DFT results

| Formula | Symmetry | Theory | Result |
|---|---|---|---|
| Cr$_{2}$CoRu | Pmmm, No. 47 | r2SCAN | resistivity times mean free path along worst axis 9.01 ×10⁻¹⁶ Ω m²; spin polarisation of current -10 % |
| Pd$_{5}$GaTe | P4/mmm, No. 123 | r2SCAN | resistivity times mean free path along worst axis 20.1 ×10⁻¹⁶ Ω m² |
| HfCoSi$_{2}$ | Immm, No. 71 | r2SCAN | resistivity times mean free path along worst axis 34.5 ×10⁻¹⁶ Ω m² |
| Ca$_{2}$Cu$_{3}$GaGe$_{4}$ | P$\bar{4}$m2, No. 115 | r2SCAN | resistivity times mean free path along worst axis 83.7 ×10⁻¹⁶ Ω m² |
| Ni3InGe2 | P6/mmm | r2SCAN | resistivity times mean free path along worst axis 26.7 ×10⁻¹⁶ Ω m² |
| Mn$_{2}$Ni$_{5}$Zn$_{2}$ | C2/m, No. 12 | r2SCAN | resistivity times mean free path along worst axis 53.4 ×10⁻¹⁶ Ω m² |
| Ca$_{5}$PtAg$_{4}$ | P4/mmm, No. 123 | r2SCAN | resistivity times mean free path along worst axis 12.6 ×10⁻¹⁶ Ω m² |
| Hf$_{4}$As$_{3}$P | P$\bar{3}$m1, No. 164 | r2SCAN | resistivity times mean free path along worst axis 49.6 ×10⁻¹⁶ Ω m² |